Task: estimate the r2SCAN+rVV10 result for a film of Zn₃Mo₂O₉(001) on PbSb₂O₆(10-11).
Answer: work of separation 1.06 J/m², shortest distance across 1.96 Å and interface dipole 0.0506 eV

Q: What does r2SCAN meta-GGA give for the (001) surface of Sr₅Pd₂In (I4/mcm) (outermost layer 2 Sr, subsurface SrPd₂)?
A: The work function is 2.68 eV.

Q: What does BEEF-vdW give for CdI2-type SiS₂?
A: The lowest optical phonon at the zone centre (negative if imaginary) is 225.9 cm⁻¹.

Task: estimate the DFT-LDA result for WCr₂PtC (P4/mmm) (+0.5% isotropic strain within the (001) plane).
Answer: density of states within about 0.4 eV of the Fermi level 0.984 states/eV per atom and largest spin moment on one atom 1.045 μB

Q: What does r2SCAN+rVV10 give for LuOCl (R-3m)?
A: The volume is 18.1 Å³ per atom.

Task: estimate the r2SCAN meta-GGA result for the (100) surface of CoPt₃Ni₂ (C2/m) (6.5 Å thick).
Answer: density of states within about 0.2 eV of the Fermi level 0.899 states/eV per atom, spin polarisation near the Fermi level -55.23 % and largest spin moment on one atom 2.192 μB

Task: estimate the r2SCAN meta-GGA result for CsPN₂ (Cmce).
Answer: shear modulus 19 GPa and Young's modulus 47 GPa

Q: What does r2SCAN meta-GGA give for MgNi₁₄Ir (Amm2)?
A: The resistivity times mean free path along worst axis is 11.5 ×10⁻¹⁶ Ω m² and the spin polarisation of current is 45 %.